Computed values

Within DFT (PBE), CaAgAs (P4/nmm) is found to have a unit cell volume of 134.0 Å³ and a number of atoms in the cell of 6. Within DFT (PBEsol), LiO2 (Pa-3) is found to have a unit cell volume of 109.4 Å³, a number of formula units Z of 4 and a volume per atom of 9.118 Å³. Pt3Cu2Ge (Cmmm) was studied in DFT (PBEsol), where its unit cell volume (12 atoms) equals 164.5 Å³. monoclinic zirconia (P21/c) was studied in DFT (PBE), where its unit cell volume equals 144.2 Å³, its number of atoms in the cell equals 12 and its volume per atom equals 12.02 Å³. BaTi10S16 (P-1) was studied in DFT (r2SCAN), where its unit cell volume equals 524.6 Å³, its number of formula units Z equals 1 and its volume per atom equals 19.43 Å³. Within HSEsol, ordered BaSn0.5Ge0.5 (Amm2) is found to have a unit cell volume of 281.5 Å³ and a number of atoms in the cell of 8. Sr2LuPaO6 (P21/c) was studied in DFT (r2SCAN), where its unit cell volume (Z = 2) equals 304.8 Å³ and its volume per atom equals 15.24 Å³. Ca3MgF8 (Pm-3m) was studied in revPBE, where its unit cell volume equals 163.7 Å³ and its number of formula units Z equals 1.